* Mg2AsPO7 in Cm, electrons: HSE06+SOC Seebeck coefficient (1e+18 cm⁻³ doping, 600 K) -491 μV K⁻¹, Seebeck coefficient (1e+19 cm⁻³ doping, 600 K) -296 μV K⁻¹, Seebeck coefficient (1e+20 cm⁻³ doping, 600 K) -123 μV K⁻¹
* HoAl3 in Pm-3m, holes: HSE06 Seebeck coefficient (1e+18 cm⁻³ doping, 600 K) 0 μV K⁻¹, Seebeck coefficient (1e+19 cm⁻³ doping, 600 K) 0 μV K⁻¹, Seebeck coefficient (1e+20 cm⁻³ doping, 600 K) 0 μV K⁻¹, Seebeck coefficient (1e+21 cm⁻³ doping, 600 K) 0 μV K⁻¹
* Pr2Ti2O5S2 in I4/mmm, holes: r2SCAN+SOC (remark: The undoped crystal's own electrons and holes change the coefficient by 10 μV/K or more up to 10¹⁸ per cm³ at 900 K, and the second set's often at heavier doping and lower temperature too. Those values hang on the gap, and on giving electrons and holes the same relaxation time. r2SCAN usually makes a gap too narrow. In the DFT code and without spin-orbit coupling, HSE06 gives these bands a gap of 2.05 eV) Seebeck coefficient (1e+18 cm⁻³ doping, 600 K) 574 μV K⁻¹, Seebeck coefficient (1e+19 cm⁻³ doping, 600 K) 377 μV K⁻¹, Seebeck coefficient (1e+20 cm⁻³ doping, 600 K) 192 μV K⁻¹, Seebeck coefficient (1e+21 cm⁻³ doping, 600 K) 99 μV K⁻¹
* SrF4 in C2/m, holes: HSE06+SOC Seebeck coefficient (1e+18 cm⁻³ doping, 600 K) 839 μV K⁻¹, Seebeck coefficient (1e+19 cm⁻³ doping, 600 K) 640 μV K⁻¹, Seebeck coefficient (1e+20 cm⁻³ doping, 600 K) 442 μV K⁻¹, Seebeck coefficient (1e+21 cm⁻³ doping, 600 K) 248 μV K⁻¹
* AgCuS in Pnma, electrons: HSE06+SOC Seebeck coefficient (1e+18 cm⁻³ doping, 600 K) -566 μV K⁻¹, Seebeck coefficient (1e+19 cm⁻³ doping, 600 K) -371 μV K⁻¹, Seebeck coefficient (1e+20 cm⁻³ doping, 600 K) -206 μV K⁻¹, Seebeck coefficient (1e+21 cm⁻³ doping, 600 K) -108 μV K⁻¹
* TaPtS5 in Cmcm, holes: r2SCAN+SOC (remark: The undoped crystal's own electrons and holes change the coefficient by 10 μV/K or more up to 10²⁰ per cm³ at 300 K, up to 10²¹ at 600 K and up to 10²¹ at 900 K, and the second set's often at heavier doping and lower temperature too. Those values hang on the overlap, and on giving electrons and holes the same relaxation time. r2SCAN can close a real gap. HSE06 gives these bands no gap) Seebeck coefficient (1e+21 cm⁻³ doping, 600 K) 12 μV K⁻¹
* AgZn2InS4 in I-42m, electrons: HSE06+SOC Seebeck coefficient (1e+18 cm⁻³ doping, 600 K) -372 μV K⁻¹, Seebeck coefficient (1e+19 cm⁻³ doping, 600 K) -185 μV K⁻¹, Seebeck coefficient (1e+20 cm⁻³ doping, 600 K) -59 μV K⁻¹
* BaAg2TiS4 in I222, electrons: r2SCAN+SOC (remark: The undoped crystal's own electrons and holes change the coefficient by 10 μV/K or more up to 10¹⁸ per cm³ at 600 K and up to 10¹⁹ at 900 K, and the second set's often at heavier doping and lower temperature too. Those values, of which some even have their sign reversed, hang on the gap, and on giving electrons and holes the same relaxation time. r2SCAN usually makes a gap too narrow. HSE06 gives these bands a gap of 1.25 eV) Seebeck coefficient (1e+18 cm⁻³ doping, 600 K) -474 μV K⁻¹, Seebeck coefficient (1e+19 cm⁻³ doping, 600 K) -445 μV K⁻¹, Seebeck coefficient (1e+20 cm⁻³ doping, 600 K) -257 μV K⁻¹, Seebeck coefficient (1e+21 cm⁻³ doping, 600 K) -113 μV K⁻¹
* Sr3La4O9 in Cc, holes: r2SCAN+SOC Seebeck coefficient (1e+18 cm⁻³ doping, 600 K) 772 μV K⁻¹, Seebeck coefficient (1e+19 cm⁻³ doping, 600 K) 573 μV K⁻¹, Seebeck coefficient (1e+20 cm⁻³ doping, 600 K) 375 μV K⁻¹, Seebeck coefficient (1e+21 cm⁻³ doping, 600 K) 180 μV K⁻¹
* Sr(OH)2 in Pnma, electrons: r2SCAN+SOC Seebeck coefficient (1e+18 cm⁻³ doping, 600 K) -487 μV K⁻¹, Seebeck coefficient (1e+19 cm⁻³ doping, 600 K) -291 μV K⁻¹, Seebeck coefficient (1e+20 cm⁻³ doping, 600 K) -119 μV K⁻¹
* NiPt2Se6 in C2/m, electrons: HSE06+SOC Seebeck coefficient (1e+18 cm⁻³ doping, 600 K) -119 μV K⁻¹, Seebeck coefficient (1e+19 cm⁻³ doping, 600 K) -146 μV K⁻¹, Seebeck coefficient (1e+20 cm⁻³ doping, 600 K) -232 μV K⁻¹, Seebeck coefficient (1e+21 cm⁻³ doping, 600 K) -103 μV K⁻¹
* Hf2(CN2)N2 in P-3m1, holes: r2SCAN+SOC Seebeck coefficient (1e+18 cm⁻³ doping, 600 K) 706 μV K⁻¹, Seebeck coefficient (1e+19 cm⁻³ doping, 600 K) 508 μV K⁻¹, Seebeck coefficient (1e+20 cm⁻³ doping, 600 K) 310 μV K⁻¹, Seebeck coefficient (1e+21 cm⁻³ doping, 600 K) 128 μV K⁻¹
* InSeF in C2/m, electrons: r2SCAN+SOC Seebeck coefficient (1e+18 cm⁻³ doping, 600 K) -408 μV K⁻¹, Seebeck coefficient (1e+19 cm⁻³ doping, 600 K) -218 μV K⁻¹, Seebeck coefficient (1e+20 cm⁻³ doping, 600 K) -74 μV K⁻¹
* SrY2Si2S8 in Cc, electrons: HSE06+SOC Seebeck coefficient (1e+18 cm⁻³ doping, 600 K) -734 μV K⁻¹, Seebeck coefficient (1e+19 cm⁻³ doping, 600 K) -535 μV K⁻¹, Seebeck coefficient (1e+20 cm⁻³ doping, 600 K) -336 μV K⁻¹, Seebeck coefficient (1e+21 cm⁻³ doping, 600 K) -134 μV K⁻¹
* AgNbO3 in Cmcm, electrons: r2SCAN+SOC Seebeck coefficient (1e+18 cm⁻³ doping, 600 K) -640 μV K⁻¹, Seebeck coefficient (1e+19 cm⁻³ doping, 600 K) -443 μV K⁻¹, Seebeck coefficient (1e+20 cm⁻³ doping, 600 K) -260 μV K⁻¹, Seebeck coefficient (1e+21 cm⁻³ doping, 600 K) -110 μV K⁻¹
* Ca2Ti2SnO8 in C2/m, electrons: HSE06+SOC Seebeck coefficient (1e+18 cm⁻³ doping, 600 K) -754 μV K⁻¹, Seebeck coefficient (1e+19 cm⁻³ doping, 600 K) -556 μV K⁻¹, Seebeck coefficient (1e+20 cm⁻³ doping, 600 K) -358 μV K⁻¹, Seebeck coefficient (1e+21 cm⁻³ doping, 600 K) -162 μV K⁻¹
* beta-BaZrF6, electrons: r2SCAN+SOC (remark: The electrons are so heavy that they may hop rather than move in bands, which the calculation assumes) Seebeck coefficient (1e+18 cm⁻³ doping, 600 K) -812 μV K⁻¹, Seebeck coefficient (1e+19 cm⁻³ doping, 600 K) -613 μV K⁻¹, Seebeck coefficient (1e+20 cm⁻³ doping, 600 K) -415 μV K⁻¹, Seebeck coefficient (1e+21 cm⁻³ doping, 600 K) -215 μV K⁻¹
* BaCaTa2O7 in Immm, holes: HSE06+SOC Seebeck coefficient (1e+18 cm⁻³ doping, 600 K) 696 μV K⁻¹, Seebeck coefficient (1e+19 cm⁻³ doping, 600 K) 498 μV K⁻¹, Seebeck coefficient (1e+20 cm⁻³ doping, 600 K) 299 μV K⁻¹, Seebeck coefficient (1e+21 cm⁻³ doping, 600 K) 100 μV K⁻¹
* BiInO3 in R3c, electrons: r2SCAN+SOC Seebeck coefficient (1e+18 cm⁻³ doping, 600 K) -728 μV K⁻¹, Seebeck coefficient (1e+19 cm⁻³ doping, 600 K) -530 μV K⁻¹, Seebeck coefficient (1e+20 cm⁻³ doping, 600 K) -333 μV K⁻¹, Seebeck coefficient (1e+21 cm⁻³ doping, 600 K) -145 μV K⁻¹
* Ba2Pt3O8 in C2/m, electrons: r2SCAN+SOC (remark: The undoped crystal's own electrons and holes change the coefficient by 10 μV/K or more up to 10¹⁸ per cm³ at 900 K, and the second set's often at heavier doping and lower temperature too. Those values hang on the gap, and on giving electrons and holes the same relaxation time. r2SCAN usually makes a gap too narrow. HSE06 gives these bands a gap of 2.56 eV) Seebeck coefficient (1e+18 cm⁻³ doping, 600 K) -757 μV K⁻¹, Seebeck coefficient (1e+19 cm⁻³ doping, 600 K) -558 μV K⁻¹, Seebeck coefficient (1e+20 cm⁻³ doping, 600 K) -360 μV K⁻¹, Seebeck coefficient (1e+21 cm⁻³ doping, 600 K) -162 μV K⁻¹
* cubic inverse perovskite Ca3SiO, electrons: HSE06+SOC Seebeck coefficient (1e+18 cm⁻³ doping, 600 K) -395 μV K⁻¹, Seebeck coefficient (1e+19 cm⁻³ doping, 600 K) -250 μV K⁻¹, Seebeck coefficient (1e+20 cm⁻³ doping, 600 K) -102 μV K⁻¹
* CaHPO4·2H2O in Cc, holes: HSE06+SOC (remark: The holes are so heavy that they may hop rather than move in bands, which the calculation assumes) Seebeck coefficient (1e+18 cm⁻³ doping, 600 K) 827 μV K⁻¹, Seebeck coefficient (1e+19 cm⁻³ doping, 600 K) 629 μV K⁻¹, Seebeck coefficient (1e+20 cm⁻³ doping, 600 K) 430 μV K⁻¹, Seebeck coefficient (1e+21 cm⁻³ doping, 600 K) 229 μV K⁻¹
* brizziite (NaSbO3), electrons: r2SCAN+SOC Seebeck coefficient (1e+18 cm⁻³ doping, 600 K) -472 μV K⁻¹, Seebeck coefficient (1e+19 cm⁻³ doping, 600 K) -277 μV K⁻¹, Seebeck coefficient (1e+20 cm⁻³ doping, 600 K) -110 μV K⁻¹
* CuGaOS in P21/c, electrons: HSE06+SOC Seebeck coefficient (1e+18 cm⁻³ doping, 600 K) -399 μV K⁻¹, Seebeck coefficient (1e+19 cm⁻³ doping, 600 K) -209 μV K⁻¹, Seebeck coefficient (1e+20 cm⁻³ doping, 600 K) -71 μV K⁻¹
* LuAuSi in P-6m2, electrons: r2SCAN+SOC (remark: The undoped crystal's own electrons and holes change the coefficient by 10 μV/K or more up to 10²¹ per cm³ at 300 K, up to 10²¹ at 600 K and up to 10²¹ at 900 K, and the second set's often at heavier doping and lower temperature too. Those values hang on the overlap, and on giving electrons and holes the same relaxation time. r2SCAN can close a real gap. HSE06 gives these bands no gap) Seebeck coefficient (1e+18 cm⁻³ doping, 600 K) -18 μV K⁻¹, Seebeck coefficient (1e+19 cm⁻³ doping, 600 K) -18 μV K⁻¹, Seebeck coefficient (1e+20 cm⁻³ doping, 600 K) -20 μV K⁻¹, Seebeck coefficient (1e+21 cm⁻³ doping, 600 K) -31 μV K⁻¹
* Ca3HfZr2N6 in C2/m, holes: HSE06+SOC Seebeck coefficient (1e+18 cm⁻³ doping, 600 K) 554 μV K⁻¹, Seebeck coefficient (1e+19 cm⁻³ doping, 600 K) 358 μV K⁻¹, Seebeck coefficient (1e+20 cm⁻³ doping, 600 K) 181 μV K⁻¹, Seebeck coefficient (1e+21 cm⁻³ doping, 600 K) 72 μV K⁻¹
* PdPtS2 in Pmmm, electrons: r2SCAN+SOC (remark: The undoped crystal's own electrons and holes change the coefficient by 10 μV/K or more up to 10¹⁹ per cm³ at 300 K, up to 10²⁰ at 600 K and up to 10²⁰ at 900 K, and the second set's often at heavier doping and lower temperature too. Those values, of which some even have their sign reversed, hang on the gap, and on giving electrons and holes the same relaxation time. r2SCAN usually makes a gap too narrow. HSE06 gives these bands a gap of 0.96 eV) Seebeck coefficient (1e+18 cm⁻³ doping, 600 K) 21 μV K⁻¹, Seebeck coefficient (1e+19 cm⁻³ doping, 600 K) -44 μV K⁻¹, Seebeck coefficient (1e+20 cm⁻³ doping, 600 K) -196 μV K⁻¹, Seebeck coefficient (1e+21 cm⁻³ doping, 600 K) -71 μV K⁻¹
* AgIn2PSe2 in I-4m2, holes: r2SCAN+SOC (remark: The undoped crystal's own electrons and holes change the coefficient by 10 μV/K or more up to 10¹⁹ per cm³ at 600 K and up to 10¹⁹ at 900 K, and the second set's often at heavier doping and lower temperature too. Those values, of which some even have their sign reversed, hang on the gap, and on giving electrons and holes the same relaxation time. r2SCAN usually makes a gap too narrow. HSE06 gives these bands a gap of 0.81 eV) Seebeck coefficient (1e+18 cm⁻³ doping, 600 K) 21 μV K⁻¹, Seebeck coefficient (1e+19 cm⁻³ doping, 600 K) 437 μV K⁻¹, Seebeck coefficient (1e+20 cm⁻³ doping, 600 K) 271 μV K⁻¹, Seebeck coefficient (1e+21 cm⁻³ doping, 600 K) 126 μV K⁻¹
* ScInSe2 in R-3m, holes: HSE06+SOC Seebeck coefficient (1e+18 cm⁻³ doping, 600 K) 332 μV K⁻¹, Seebeck coefficient (1e+19 cm⁻³ doping, 600 K) 212 μV K⁻¹, Seebeck coefficient (1e+20 cm⁻³ doping, 600 K) 71 μV K⁻¹
* Cs2AgSbCl6 double perovskite in Fm-3m, electrons: r2SCAN+SOC Seebeck coefficient (1e+18 cm⁻³ doping, 600 K) -578 μV K⁻¹, Seebeck coefficient (1e+19 cm⁻³ doping, 600 K) -381 μV K⁻¹, Seebeck coefficient (1e+20 cm⁻³ doping, 600 K) -192 μV K⁻¹, Seebeck coefficient (1e+21 cm⁻³ doping, 600 K) -54 μV K⁻¹
* AgZn3InS5 in P1, holes: r2SCAN+SOC Seebeck coefficient (1e+18 cm⁻³ doping, 600 K) 666 μV K⁻¹, Seebeck coefficient (1e+19 cm⁻³ doping, 600 K) 468 μV K⁻¹, Seebeck coefficient (1e+20 cm⁻³ doping, 600 K) 277 μV K⁻¹, Seebeck coefficient (1e+21 cm⁻³ doping, 600 K) 114 μV K⁻¹
* CsH5P2O6 in C2/c, electrons: r2SCAN+SOC Seebeck coefficient (1e+18 cm⁻³ doping, 600 K) -674 μV K⁻¹, Seebeck coefficient (1e+19 cm⁻³ doping, 600 K) -476 μV K⁻¹, Seebeck coefficient (1e+20 cm⁻³ doping, 600 K) -282 μV K⁻¹, Seebeck coefficient (1e+21 cm⁻³ doping, 600 K) -108 μV K⁻¹